Computed values

Li4YbB2O6 [Pnnm]; r²SCAN; real part ε1 of the complex permittivity for 633 nm light 3.0; imaginary part of the dielectric constant at a wavelength of 633 nm 1.1
Au4AgCuPd2 [P4/mmm]; r²SCAN; real part ε1 of the complex permittivity for 633 nm light -6.9; imaginary part of the dielectric constant at a wavelength of 633 nm 13
IrSc2 [Pnma]; r²SCAN; real part ε1 of the complex permittivity for 633 nm light 2.2; imaginary part of the dielectric constant at a wavelength of 633 nm 18
Al3Rh2La [Cmcm]; r²SCAN; real part ε1 of the complex permittivity for 633 nm light -4.6; imaginary part of the dielectric constant at a wavelength of 633 nm 13
Rh8ScY3 [R3m]; r²SCAN; real part ε1 of the complex permittivity for 633 nm light -15; imaginary part of the dielectric constant at a wavelength of 633 nm 31
In4NiSc5 [P4/mmm]; r²SCAN; real part ε1 of the complex permittivity for 633 nm light 4.8; imaginary part of the dielectric constant at a wavelength of 633 nm 15
Co2NbIn [Fm-3m]; r²SCAN; real part ε1 of the complex permittivity for 633 nm light 26; imaginary part of the dielectric constant at a wavelength of 633 nm 44
Ga6InAg2 [C2/m]; r²SCAN; real part ε1 of the complex permittivity for 633 nm light -33; imaginary part of the dielectric constant at a wavelength of 633 nm 33
Ga4Ir2Sr3 [C2/m]; r²SCAN; real part ε1 of the complex permittivity for 633 nm light -0.04; imaginary part of the dielectric constant at a wavelength of 633 nm 18
SrMn2O6 [P-31m]; r2SCAN+U; real part ε1 of the complex permittivity for 633 nm light 4.0; imaginary part of the dielectric constant at a wavelength of 633 nm 0.96
Sc2Zn3Ga3 [Pmmm]; r²SCAN; real part ε1 of the complex permittivity for 633 nm light 3.4; imaginary part of the dielectric constant at a wavelength of 633 nm 29
InMg2Sc [Amm2]; r²SCAN; real part ε1 of the complex permittivity for 633 nm light -5.7; imaginary part of the dielectric constant at a wavelength of 633 nm 21
AlZnY2 [Fm-3m]; r²SCAN; real part ε1 of the complex permittivity for 633 nm light 4.3; imaginary part of the dielectric constant at a wavelength of 633 nm 25
Zn3Au2Ir [Cmmm]; r²SCAN; real part ε1 of the complex permittivity for 633 nm light -9.5; imaginary part of the dielectric constant at a wavelength of 633 nm 15
Mg4Ca [I4/m]; r²SCAN; real part ε1 of the complex permittivity for 633 nm light -21; imaginary part of the dielectric constant at a wavelength of 633 nm 10
CuPdZr [I4mm]; r²SCAN; real part ε1 of the complex permittivity for 633 nm light 10; imaginary part of the dielectric constant at a wavelength of 633 nm 20
BiNbZr2 [P4/mmm]; r²SCAN; real part ε1 of the complex permittivity for 633 nm light 7.4; imaginary part of the dielectric constant at a wavelength of 633 nm 25
Au5AgCu4 [P4/mmm]; r²SCAN; real part ε1 of the complex permittivity for 633 nm light -10; imaginary part of the dielectric constant at a wavelength of 633 nm 6.3
SnMn3 [Fm-3m]; r²SCAN; real part ε1 of the complex permittivity for 633 nm light 2.9; imaginary part of the dielectric constant at a wavelength of 633 nm 13
In4Pt4Dy [P63/mmc]; r²SCAN; real part ε1 of the complex permittivity for 633 nm light -5.0; imaginary part of the dielectric constant at a wavelength of 633 nm 17
ordered Ba0.5Sr0.5Cu5 [Pmmm]; r²SCAN; real part ε1 of the complex permittivity for 633 nm light -7.3; imaginary part of the dielectric constant at a wavelength of 633 nm 9.7
Zr2SbSe2 [R-3m]; r2SCAN+rVV10; real part ε1 of the complex permittivity for 633 nm light 7.3; imaginary part of the dielectric constant at a wavelength of 633 nm 9.7
BaPd2Al [Pmmn]; r²SCAN; real part ε1 of the complex permittivity for 633 nm light -7.7; imaginary part of the dielectric constant at a wavelength of 633 nm 11
Ti2CuAl [P4/mmm]; r²SCAN; real part ε1 of the complex permittivity for 633 nm light 0.86; imaginary part of the dielectric constant at a wavelength of 633 nm 15